{"compound": "tetragonal GaInMgTe4", "space_group": "I-4, tetragonal", "system": "at 300 K", "method": "r2SCAN+rVV10", "frequency below which heat is carried (50%) [cm-1]": 29, "frequency below which heat is carried (90%) [cm-1]": 62}